Simulation summary

Task: estimate the DFT-r2SCAN result for Hf2TiPd (P4/mmm).
Answer: average QTAIM atomic volume of Hf 18.8 Å^3, average QTAIM atomic volume of Ti 14.7 Å^3 and average QTAIM atomic volume of Pd 23.2 Å^3

Q: What does HSE06+D3 give for WMo2S2Se4 (Cm)?
A: The theoretical bandgap is 1.56 eV.

Task: estimate the DFT-r2SCAN result for Cu2HfTe3 (C2/m) (at 300 K).
Answer: median mean free path of heat-carrying phonons 55 nm, median vg of heat-carrying phonons 1.7 km s⁻¹ and median relaxation time τ of the heat carriers 30 ps

Q: What does r²SCAN shifted to the HSE06 gap give for Na3In3IrO8 (R-3m)?
A: The long-wavelength index of refraction is 2.02, the high-frequency dielectric constant ε∞ is 4.07, the real part of the complex refractive index at 589 nm is 1.83, the birefringence in the long-wavelength limit is 0.236, the birefringence Δn at 589 nm is 0.230 and the photon energy at which the direct absorption coefficient reaches 1 μm⁻¹ is 1.53 eV.

Task: estimate the r²SCAN+rVV10 with HSE06 band edges result for an Al substitutional on Si in Na2SiO2(OH)2·4H2O (P-1) (in the growth that favours it most).
Answer: formation energy at the VBM for charge state +1 1.80 eV, formation energy at the VBM for charge state 0 1.78 eV and formation energy at the VBM for charge state -1 4.19 eV

Q: What does HSE06 with r²SCAN's spin-orbit shift give for a PtSTe/ZrS2 heterobilayer (remark: unreliable, as it has next to no gap)?
A: The theoretical band gap of the bottom layer is 1.981 eV and the theoretical band gap of the top layer is 1.230 eV.

Q: What does HSE06 + spin-orbit coupling give for hole carriers in BaCa4Se5 (C2/m)?
A: The 300 K Seebeck coefficient when doped to 1e+18 carriers per cubic centimeter is 489 μV K⁻¹, the 300 K Seebeck coefficient when doped to 1e+19 carriers per cubic centimeter is 294 μV K⁻¹, the 300 K Seebeck coefficient when doped to 1e+20 carriers per cubic centimeter is 120 μV K⁻¹ and the 300 K Seebeck coefficient when doped to 1e+21 carriers per cubic centimeter is 32 μV K⁻¹.

Q: What does DFT-r2SCAN give for the (10-11) surface of NaSc2S3 (P63/mmc)?
A: The E_surf is 0.77 J/m2.

Task: estimate the DFT-r2SCAN result for TaNbAl2 (P4/mmm).
Answer: hyperbolic spectral bandwidth Δ(ħω) 0.00 eV and mean imaginary part of the interband dielectric function from 800 to 2500 nm 46

Q: What does DFT-r2SCAN give for Zr4InBiN2 (P-6m2)?
A: The cell volume per atom is 17.8 Å³/atom.

Q: What does r²SCAN with HSE06 band edges give for an Al substitutional on Si in SrAg2SiS4 (I222) (in the growth that favours it most)?
A: The defect formation enthalpy with the Fermi energy at midgap is -0.78 eV.

Task: estimate the DFT-r2SCAN result for Sc4CoGa12 (Im-3m).
Answer: principal EFG component Vzz at the Sc site 1.76 ×10²¹ V/m², η of the EFG at Sc 0.00, Sc quadrupolar coupling constant CQ (absolute value) 9.38 MHz, highest NQR transition frequency for Sc 2.01 MHz and principal EFG component Vzz at the Co site 0.00 ×10²¹ V/m²

Q: What does r²SCAN + spin-orbit coupling give for free carriers (electrons) in Bi2P4O13 (C2/c)?
A: The 600 K Seebeck coefficient when doped to 1e+18 carriers per cubic centimeter is -719 μV K⁻¹, the 600 K Seebeck coefficient when doped to 1e+19 carriers per cubic centimeter is -521 μV K⁻¹, the 600 K Seebeck coefficient when doped to 1e+20 carriers per cubic centimeter is -322 μV K⁻¹ and the 600 K Seebeck coefficient when doped to 1e+21 carriers per cubic centimeter is -125 μV K⁻¹.

Q: What does DFT-r2SCAN give for ScAlO3 (R3c)?
A: The high-frequency dielectric constant ε∞ is 3.91, the frequency of the softest optical mode at the Brillouin-zone center is 242 cm-1, the ω_max(Γ) with LO–TO splitting is 802 cm-1 and the average frequency ω_avg of the polar lattice vibrations is 351 cm-1.

Q: What does DFT-r2SCAN give for Lu2Si2O7 (P21/c) (at 300 K)?
A: The median mean free path of heat-carrying phonons is 66 nm, the median vg of heat-carrying phonons is 2.9 km s⁻¹ and the median relaxation time τ of the heat carriers is 21 ps.

Task: estimate the r²SCAN+rVV10 result for Cs2KPuI6 (Fm-3m).
Answer: cell volume per atom 50.6 Å³/atom

Q: What does r²SCAN+U give for CoGa2TiO6 (R3)?
A: The spontaneous polarization is 114 μC/cm² and the upper limit of the energy barrier to polarisation reversal is 121 meV/atom.

Q: What does DFT-r2SCAN give for Zr6Ga2B (P-62m)?
A: The hyperbolic spectral bandwidth Δ(ħω) is 0.00 eV and the mean imaginary part of the interband dielectric function from 800 to 2500 nm is 26.

Q: What does rSCAN give for V4Fe2NiPtSn4 (I-4) (remark: doubtful: it includes the strain energy of another functional's geometry)?
A: The formation energy is -0.10 eV per atom.

Q: What does a dielectric-dependent hybrid + spin-orbit coupling give for the BaSnO3/KTaO3 heterojunction, (001) orientation, at the in-plane lattice constant of NdScO3 (remark: this method failed a lab check: barrier for electrons)?
A: The CBO (second layer − the first layer) is 0.453 eV.

Q: What does r²SCAN+rVV10 give for CsAg2AuS2 (C2/m)?
A: The ΔE_hull is 5 meV/atom, the E_coh per atom is 3.36 eV per atom, the calculated density is 5.97 g/cm^3 and the ΔHf (incl. SOC) is -0.508 eV per atom.

Q: What does r²SCAN with HSE06 band edges give for the Ni3Zn/a-HfSiO4 interface (remark: a learned potential made the glass; doubtful)?
A: The p-type barrier height is 4.43 eV.

Q: What does GW (G₀W₀@r²SCAN) give for alpha-CF4 (+0.5% biaxial strain in the (001) plane)?
A: The theoretical bandgap is 14.62 eV.

Task: estimate the DFT-r2SCAN result for Sc3AuAl3Ge2 (P-62m).
Answer: colour parameter L* 77, CIE 1976 a* coordinate -1, CIELAB b* 0.00 and chroma in the CIE L*a*b* colour space 1